formula  symmetry  functional  remark  result
AlAu  Pnma, #62  vdW-DF-C09  doubtful: it relaxed to a cell whose proportions differ from the given one's by over 8%  unit cell volume (8 atoms) 137.8 Å³
KFeAsO4  P212121  PBE+U  -  unit cell volume 468.2 Å³; number of formula units Z 4
Ba2GaIn2  C2/m, #12  DFT (r2SCAN)  -  unit cell volume (20 atoms) 718.4 Å³
Be2Cd2SeTe3  P3m1, #156  DFT (LDA)  -  unit cell volume (8 atoms) 204.2 Å³
Ge9Si  I-4m2, #119  DFT-PBEsol  -  unit cell volume (20 atoms) 450.1 Å³
NaLi2Sc6Nb3N12  Fmm2  hybrid DFT (HSE06)  -  unit cell volume (96 atoms) 1060 Å³
PdTeSe  P3m1  DFT-PBE  -  unit cell volume 68.06 Å³; number of atoms in the cell 3
AgPd12Zr3  P4/mmm, #123  DFT (r2SCAN)  -  unit cell volume (Z = 1) 254.4 Å³
Al4InP2Sb3  Imm2  DFT-PBEsol  -  unit cell volume 527.5 Å³; number of formula units Z 2; volume per atom 26.37 Å³
AlCu2Mg  Fm-3m, #225  DFT-PBEsol  -  unit cell volume 219.7 Å³; number of formula units Z 4; volume per atom 13.73 Å³
Cr2K3P3S12  P2_1/c, #14  DFT-PBE  it relaxed far from the starting structure  unit cell volume (Z = 4) 2319 Å³; volume per atom 28.99 Å³
Be6S5O  P31m  mBEEF  -  unit cell volume 154.5 Å³; number of formula units Z 1
Al3Cu3NbTa  P4mm, #99  DFT-PBEsol  -  unit cell volume (8 atoms) 115.9 Å³
C3Hf2Ta  P-3m1, #164  optB86b-vdW  -  unit cell volume 71.62 Å³; number of atoms in the cell 6
wurtzite ClLi  -  MACE-MPA-0 (machine-learned potential)  -  unit cell volume (4 atoms) 86.18 Å³
CuHf2Rh  P4/mmm, #123  PET-OMat-S (machine-learned potential)  -  unit cell volume 68.91 Å³; number of formula units Z 1